Calculations on CaHfN₂ (R3̄m, no. 166) with SOGGA yield a computed energy band gap of 0.0 eV.